Rh2InAs in P21/c by Meep, on r²SCAN+rVV10 → wire grid polarizer contrast ratio at 193 nm 20.9 dB, transmittance of the wire-grid polariser at a wavelength of 193 nm 30 %